First-principles data

| formula | symmetry | functional | result |
|---|---|---|---|
| K₂Cu | No. 191 | AM05 | unit cell volume 100.6 Å³; number of formula units Z 1 |
| beta-Ta₂N | - | PBEsol | unit cell volume (9 atoms) 117.9 Å³; volume per atom 13.10 Å³ |
| RbBaI3 | R-3 | r²SCAN+rVV10 | unit cell volume (hexagonal axes) 1608 Å³; number of atoms in the cell 30 |
| TaRuAgCu | No. 47 | PBEsol | cell volume V (Z = 1) 58.44 Å³ |
| V₄Pd | No. 69 | HSE06 | volume of the unit cell (20 atoms) 268.9 Å³; volume per atom 13.45 Å³ |
| ZrHfO4 | I41/a | PBEsol | volume of the conventional unit cell 262.7 Å³; number of atoms in the cell 24 |
| CsH₂I | No. 59 | mBEEF | conventional cell volume (8 atoms) 269.6 Å³ |
| LiCoP₂O₇ | No. 1 | PBE+U | conventional cell volume 117.0 Å³; number of formula units Z 1 |